First-principles data

wurtzite ZnO [P63mc]
functional: DFT (r2SCAN)
mean on site force constant (Zn): 177 N/m
mean on site force constant (O): 204 N/m

NiMoO₄ [Cmcm, #63]
functional: r²SCAN+U
mean on site force constant (Ni): 176 N/m
mean on site force constant (Mo): 940 N/m
mean on site force constant (O): 266 N/m

Al₅P₃Se₃ [Pmm2, #25]
functional: DFT (r2SCAN)
mean on site force constant (Al): 177 N/m
mean on site force constant (P): 198 N/m
mean on site force constant (Se): 136 N/m

Ba₃Sc₂O₅Te [P4/mmm, #123]
functional: DFT (r2SCAN)
mean on site force constant (Ba): 98 N/m
mean on site force constant (Sc): 256 N/m
mean on site force constant (O): 135 N/m
mean on site force constant (Te): 68 N/m

VSb₃Se₈ [R3̄m, #166]
functional: r²SCAN+rVV10
mean on site force constant (V): 151 N/m
mean on site force constant (Sb): 138 N/m
mean on site force constant (Se): 94 N/m

ZnGa2SiAs4 [I-42m]
functional: DFT (r2SCAN)
mean on site force constant (Zn): 107 N/m
mean on site force constant (Ga): 153 N/m
mean on site force constant (Si): 210 N/m
mean on site force constant (As): 183 N/m

SrScO(BO3) [Pnma]
functional: DFT (r2SCAN)
mean on site force constant (Sr): 144 N/m
mean on site force constant (Sc): 234 N/m
mean on site force constant (B): 607 N/m
mean on site force constant (O): 272 N/m

CsNdZnTe₃ [Cmcm, #63]
functional: r²SCAN+rVV10
mean on site force constant (Cs): 25 N/m
mean on site force constant (Nd): 97 N/m
mean on site force constant (Zn): 66 N/m
mean on site force constant (Te): 82 N/m

HoCrTeO₆ [P3̄1c, #163]
functional: r²SCAN+U
mean on site force constant (Ho): 187 N/m
mean on site force constant (Cr): 404 N/m
mean on site force constant (Te): 754 N/m
mean on site force constant (O): 240 N/m

PbCrO(BO₃) [Pnma, #62]
functional: r²SCAN+U
mean on site force constant (Pb): 142 N/m
mean on site force constant (Cr): 386 N/m
mean on site force constant (B): 594 N/m
mean on site force constant (O): 306 N/m

HgGa₄As₄S [R3m, #160]
functional: DFT (r2SCAN)
mean on site force constant (Hg): 74 N/m
mean on site force constant (Ga): 155 N/m
mean on site force constant (As): 177 N/m
mean on site force constant (S): 123 N/m

AsP [R3̄m, #166]
functional: r²SCAN+rVV10
mean on site force constant (As): 143 N/m
mean on site force constant (P): 146 N/m

CsHg5Cl11 [C2/m]
functional: r²SCAN+rVV10
mean on site force constant (Cs): 34 N/m
mean on site force constant (Hg): 137 N/m
mean on site force constant (Cl): 74 N/m

grandidierite (MgAl₃SiO₆(BO₃))
functional: DFT (r2SCAN)
mean on site force constant (Mg): 204 N/m
mean on site force constant (Al): 354 N/m
mean on site force constant (Si): 762 N/m
mean on site force constant (B): 691 N/m
mean on site force constant (O): 356 N/m

SrSb₂O₄ [C2/m, #12]
functional: r²SCAN+rVV10
mean on site force constant (Sr): 118 N/m
mean on site force constant (Sb): 317 N/m
mean on site force constant (O): 183 N/m

VIrGe [F4̄3m, #216]
functional: DFT (r2SCAN)
mean on site force constant (V): 211 N/m
mean on site force constant (Ir): 277 N/m
mean on site force constant (Ge): 184 N/m

FeAsP [Pmn2₁, #31]
functional: DFT (r2SCAN)
mean on site force constant (Fe): 294 N/m
mean on site force constant (As): 219 N/m
mean on site force constant (P): 228 N/m

BaPtSbO₆ [P312, #149]
functional: DFT (r2SCAN)
mean on site force constant (Ba): 73 N/m
mean on site force constant (Pt): 686 N/m
mean on site force constant (Sb): 475 N/m
mean on site force constant (O): 208 N/m

ScAlO₃ [P2₁/m, #11]
functional: DFT (r2SCAN)
mean on site force constant (Sc): 279 N/m
mean on site force constant (Al): 382 N/m
mean on site force constant (O): 253 N/m

BaLaCuS₃ [Pnma, #62]
functional: DFT (r2SCAN)
mean on site force constant (Ba): 80 N/m
mean on site force constant (La): 106 N/m
mean on site force constant (Cu): 55 N/m
mean on site force constant (S): 94 N/m

PtRu₂O₆ [P3̄m1, #164]
functional: DFT (r2SCAN)
mean on site force constant (Pt): 598 N/m
mean on site force constant (Ru): 547 N/m
mean on site force constant (O): 255 N/m

Ag₂NiCrF₇ weberite
functional: r²SCAN+U
mean on site force constant (Ag): 57 N/m
mean on site force constant (Ni): 229 N/m
mean on site force constant (Cr): 449 N/m
mean on site force constant (F): 121 N/m

BaMgS2 [Pmmn]
functional: r²SCAN+rVV10
mean on site force constant (Ba): 66 N/m
mean on site force constant (Mg): 102 N/m
mean on site force constant (S): 93 N/m

Fe₁₁O₁₂ [P1̄, #2]
functional: r²SCAN+U
mean on site force constant (Fe): 163 N/m
mean on site force constant (O): 151 N/m